| formula | symmetry | method | formation energy from the elements [eV/atom] |
|---|---|---|---|
| SrCaCu4Ga2 | R-3m | r2SCAN+rVV10 | -0.3 |
| LiYbSn | F-43m | PBE | -0.3 |
| ZnNiO2 | No. 166 | r2SCAN+U | -1.4 |
| Rb3BO3 | No. 2 | PBE | -1.8 |
| Li2VAs2 | No. 164 | r2SCAN | -0.6 |
| CaThN2 | No. 141 | r2SCAN | -1.6 |
| CsRbTe | P-62m | r2SCAN+rVV10 | -1.2 |
| ordered Rb0.4K1.6O | No. 87 | r2SCAN | -1.1 |
| LiMn5N4 | No. 111 | r2SCAN | -0.4 |
| CePd2P2 | No. 139 | r2SCAN | -1.1 |
| Cr6RuCoN2 | P4/mmm | PBE | -0.1 |
| CaPt5 | No. 191 | WC | -0.5 |